C3H9Cl4SSb (C2/c, no. 15)
functional: r2SCAN+rVV10
S quadrupolar coupling magnitude: 31.3 MHz
highest-frequency S NQR line: 15.6 MHz

Ca2La2Sb2N (I4/mmm)
functional: r2SCAN+rVV10
La quadrupolar coupling magnitude: 55.7 MHz
highest-frequency La NQR line: 11.9 MHz
antimony electric field gradient (Vzz): -2.34 ×10²¹ V/m²
antimony electric field gradient (EFG) asymmetry parameter: 0.00
Sb quadrupolar coupling magnitude: 30.7 MHz
highest-frequency Sb NQR line: 9.20 MHz

Bi2Ti3Zr2 (C2/m, no. 12)
functional: r²SCAN
Bi quadrupolar coupling magnitude: 199 MHz
highest-frequency Bi NQR line: 32.9 MHz

Mg2PtSr (Cmcm, no. 63)
functional: r²SCAN
Mg quadrupolar coupling magnitude: 6.79 MHz
highest-frequency Mg NQR line: 1.92 MHz